DFT results

r2SCAN+rVV10 run on Tl3UPu3Te8 in R-3m finished: partial DOS of Tl 6s states at EF per eV and Tl atom = 0.001, partial DOS of Tl 6p states at EF per eV and Tl atom = 0.010, partial DOS of U 6d states at EF per eV and U atom = 0.052, partial DOS of U 5f states at EF per eV and U atom = 1.74, partial DOS of Pu 6d states at EF per eV and Pu atom = 0.090, partial DOS of Pu 5f states at EF per eV and Pu atom = 0.11
DFT-r2SCAN run on Pt-Ag-Au compound PtAg2Au in C2/m, #12 finished: partial DOS of Pt 5d states at EF per eV and Pt atom = 0.46, partial DOS of Ag 4d states at EF per eV and Ag atom = 0.043, partial DOS of Au 5d states at EF per eV and Au atom = 0.16
DFT-r2SCAN run on Ca5In2Si2 in Cmce finished: partial DOS of Ca 3d states at EF per eV and Ca atom = 0.41, partial DOS of In 5s states at EF per eV and In atom = 0.026, partial DOS of In 5p states at EF per eV and In atom = 0.86, partial DOS of Si 3p states at EF per eV and Si atom = 0.79
DFT-r2SCAN run on yttrium silver silicide Y3Ag4Si4 in Immm, #71 finished: partial DOS of Y 4d states at EF per eV and Y atom = 0.70, partial DOS of Ag 4d states at EF per eV and Ag atom = 0.069, partial DOS of Si 3p states at EF per eV and Si atom = 0.30
DFT-r2SCAN run on Sc-Rh-Sn compound Sc2Rh3Sn in P-3m1, #164 finished: partial DOS of Sc 3d states at EF per eV and Sc atom = 0.36, partial DOS of Rh 4d states at EF per eV and Rh atom = 0.82, partial DOS of Sn 5s states at EF per eV and Sn atom = 0.024, partial DOS of Sn 5p states at EF per eV and Sn atom = 0.56
DFT-r2SCAN run on magnesium indium antimonide Mg8In2Sb in C2/m, #12 finished: partial DOS of In 5s states at EF per eV and In atom = 0.10, partial DOS of In 5p states at EF per eV and In atom = 0.48, partial DOS of Sb 5s states at EF per eV and Sb atom = 0.037, partial DOS of Sb 5p states at EF per eV and Sb atom = 0.37
DFT-r2SCAN run on V-Ni-Pt compound V2Ni4Pt3 in P-1, #2 finished: partial DOS of V 3d states at EF per eV and V atom = 1.28, partial DOS of Ni 3d states at EF per eV and Ni atom = 1.05, partial DOS of Pt 5d states at EF per eV and Pt atom = 0.51
DFT-r2SCAN run on Ca-Cu-Zn-Al compound Ca2CuZn3Al4 in P-4m2, #115 finished: partial DOS of Ca 3d states at EF per eV and Ca atom = 0.39, partial DOS of Cu 3d states at EF per eV and Cu atom = 0.11, partial DOS of Zn 3d states at EF per eV and Zn atom = 0.012, partial DOS of Al 3p states at EF per eV and Al atom = 0.46